Computed values

At the PET-OMat-S (machine-learned potential) level, W2Fe3P in P63/mmc shows a volume of the unit cell (12 atoms) of 144.2 Å³.